Computed values

triclinic TeSe₃O (No. 1) by AMSET without the carriers' screening of phonons (r²SCAN's bands fitted to HSE06's, with spin-orbit coupling) => share of polar phonons in the pure crystal's scattering of holes at 900 K 82 %, ratio of the best axis's peak power factor with holes at 900 K by AMSET to the worst axis's at that doping 4.0, peak power factor with holes at 900 K by AMSET along the best axis 5.0 μW/(cm K²), conductivity with 10¹⁹ holes per cm³ at 900 K by AMSET 4 S/cm, mobility with 10¹⁹ holes per cm³ at 900 K by AMSET 3 cm²/(V s)
Ag2CdGeTe4 (Pc) by AMSET without the carriers' screening of phonons (r²SCAN's bands fitted to HSE06's, with spin-orbit coupling) => share of polar phonons in the pure crystal's scattering of holes at 900 K 88 %, ratio of the best axis's peak power factor with holes at 900 K by AMSET to the worst axis's at that doping 1.1, peak power factor with holes at 900 K by AMSET along the best axis 17.2 μW/(cm K²), conductivity with 10¹⁹ holes per cm³ at 900 K by AMSET 34 S/cm, mobility with 10¹⁹ holes per cm³ at 900 K by AMSET 21 cm²/(V s)